Simulation summary

* Q-phase sodium metaniobate: r2SCAN unit cell volume 237.8 Å³, number of atoms in the cell 20